compound & space group & system & method & remark & result \\
\hline
tetragonal TbPO$_{4}$ & - & calcium dopant on a terbium site (CaTb) & r2SCAN with HSE06 band edges & further charges may be stable & free-to-bound emission linewidth at 300 K (electron capture in charge state 0) 0.78 eV \\
Y$_{3}$ZrZn$_{2}$ & P4/mmm & - & r2SCAN meta-GGA & - & calculated band-gap energy 0.00 eV \\
CaY$_{2}$Si$_{6}$ & P6/mmm & - & r2SCAN meta-GGA & - & average QTAIM atomic volume of Ca 13.2 Å^3; average QTAIM atomic volume of Y 15.8 Å^3; average QTAIM atomic volume of Si 21.6 Å^3 \\
La$_{3}$CoIn$_{3}$Sn$_{2}$ & P$\bar{6}$2m & - & r2SCAN meta-GGA & - & elastic constant C$_{11}$ 99.4 GPa; elastic constant C$_{12}$ 35.3 GPa; elastic constant C$_{13}$ 41.0 GPa; elastic constant C$_{33}$ 114 GPa; elastic constant C$_{44}$ 54.2 GPa \\
Nb2MnFe & Fm-3m & - & r2SCAN meta-GGA & - & elastic shear modulus 76.7 GPa; elastic modulus 205 GPa; Poisson ratio (ν) 0.34; volumetric mass density 8.57 g/cm³; bulk modulus 209 GPa; A^U 0.14 \\
Fr$_{2}$CoF$_{6}$ & Fm$\bar{3}$m & - & DFT (PBEsol) & - & D(E) averaged from about 0.4 eV below to about 0.4 eV above E$_{F}$ 0.483 states/eV per atom; near-E$_{F}$ spin polarization -90.92 %; largest atomic spin magnetic moment 0.769 μ_B \\
Mn2Pt3Ni3 & P1 & - & DFT (PBEsol) & - & magnetic moment per atom 0.00 μ_B/atom \\
InHF & C2/m & - & r2SCAN+rVV10 & - & average QTAIM atomic volume of In 25.7 Å^3; average QTAIM atomic volume of H 6.6 Å^3; average QTAIM atomic volume of F 14.2 Å^3 \\
Mn$_{3}$Fe$_{4}$V$_{6}$O$_{24}$ & P$\bar{1}$ & - & HSE06 hybrid DFT & - & calculated lowest direct bandgap 2.29 eV \\
Ti$_{3}$Se$_{4}$Te$_{2}$ & P3m1 & pressure: 3 GPa & rev-vdW-DF2 & - & volume per atom 22.5 A^3/atom \\
CuNbO3 & C2/m & - & r2SCAN meta-GGA & - & elastic shear modulus 25 GPa; elastic modulus 65 GPa \\
KCO$_{2}$N$_{5}$ & P2$_{1}$/c & - & r2SCAN meta-GGA & - & static k value 4.4 \\
Cu$_{2}$VS$_{4}$ & P$\bar{4}$2m & +2.4% (001) biaxial strain, out-of-plane dimension fixed & rVV10 & without LO-TO splitting & highest phonon wavenumber at q = 0 (without LO–TO splitting) 437 cm-1 \\
HgInAlTe$_{4}$ & I$\bar{4}$ & - & r2SCAN shifted to the HSE06 gap + SOC & - & calculated absorption onset energy minus bandgap 0.11 eV; direct absorption edge (α = 10 μm⁻¹) 2.33 eV; direct-transition absorption coefficient α(589 nm) 4.2 per μm; ideal solar cell efficiency for a 0.5 μm thick absorber with direct absorption only 27.8 % \\
La4Sc & R-3m & at 2 GPa & HSE06 hybrid DFT & - & volume per atom 33.3 A^3/atom \\
Mg$_{4}$ScO$_{5}$ & R$\bar{3}$m & - & r2SCAN, for the best-conducting or the mean polarisation & - & energy of the first plasmon for the polarisation of highest conductivity or averaged over polarisations 2.46 eV \\